r²SCAN gives Li2LaIO6 (R-3) a cell volume (hexagonal axes, 30 atoms) of 376.8 Å³.
PET-OMat-S (machine-learned potential) gives Al2Co3Ti (P4/mmm, No. 123) a cell volume V (6 atoms) of 73.13 Å³ and a volume per atom of 12.19 Å³.
r²SCAN predicts that AlBaH4Br (R3m, No. 160) has a unit cell volume (hexagonal axes, 21 atoms) of 417.9 Å³ and a volume per atom of 19.90 Å³.
HSE06 predicts that Ni3FeB2 (Fmm2, No. 42) (remark: not the ground state) has a unit cell volume of 212.6 Å³ and a number of formula units Z of 4.
SCAN+rVV10 gives Ga2AlB2P5 (R3m) a unit-cell volume (hexagonal axes, Z = 3) of 498.5 Å³.
r²SCAN predicts that InScSi2O7 (C2, No. 5) has a cell volume V of 258.7 Å³ and a number of formula units Z of 2.
PBEsol gives Ta3SbS10 (P4mm, No. 99) a unit cell volume of 523.2 Å³ and a number of atoms in the cell of 14.
HSEsol predicts that Y2SiSe (P4/mmm, No. 123) has a cell volume V of 94.63 Å³ and a number of formula units Z of 1.
r2SCAN+rVV10 gives Au3Na8 (R-3m, No. 166) a cell volume (hexagonal axes, 33 atoms) of 754.1 Å³ and a volume per atom of 22.85 Å³.
r2SCANh predicts that Ga31InO48 (P1, No. 1) has a unit cell volume of 749.6 Å³, a number of formula units Z of 1 and a volume per atom of 9.370 Å³.
PBEsol gives MnCsCl3 (R-3m, No. 166) (remark: not the ground state) a unit cell volume (hexagonal axes, 45 atoms) of 1211 Å³.
r2SCAN+rVV10 gives BiRbH2F8 (P-1, No. 2) a unit-cell volume of 175.3 Å³, a number of formula units Z of 1 and a volume per atom of 14.61 Å³.
HSE06 predicts that Ta2SrRaO7 (Immm, No. 71) has a volume of the unit cell of 650.8 Å³, a number of formula units Z of 4 and a volume per atom of 14.79 Å³.
HSE06 gives Co4NbTaB4 (Cmmm, No. 65) a unit cell volume of 188.1 Å³ and a number of atoms in the cell of 20.
PBEsol predicts that Nb2S5 (Pmmn, No. 59) has a volume of the conventional unit cell (Z = 2) of 377.4 Å³.
r²SCAN gives Ba2Rh6SnAs (R-3) a volume of the unit cell (hexagonal axes) of 630.9 Å³ and a number of atoms in the cell of 30.
HSE06 gives Sn4PbO9 (C2, No. 5) a unit cell volume of 440.5 Å³ and a number of atoms in the cell of 28.
optB86b-vdW predicts that CuIr3Zr2Si4 (P-4m2, No. 115) has a unit cell volume (Z = 1) of 156.5 Å³.
PBEsol predicts that Mg2Sc2MnS6 (C2/m) has a conventional cell volume (22 atoms) of 413.0 Å³.
r²SCAN gives PdRuMg4La2 (Amm2, No. 38) a unit-cell volume of 377.0 Å³, a number of formula units Z of 2 and a volume per atom of 23.56 Å³.
PET-MAD-S 1.6 (machine-learned potential) gives AlInSc2 (P4/mmm, No. 123) a volume of the unit cell of 83.35 Å³ and a number of atoms in the cell of 4.
r²SCAN predicts that Li3InAs2Mo2O14 (P-1) has a cell volume V (Z = 1) of 263.2 Å³ and a volume per atom of 11.96 Å³.
MACE-MPA-0 (machine-learned potential) gives La3Cd4 (Immm) a volume of the conventional unit cell of 408.8 Å³ and a number of formula units Z of 2.
PET-OMAD-S (machine-learned potential) predicts that TaTiHfN3 (P3m1, No. 156) has a cell volume V (Z = 1) of 62.34 Å³.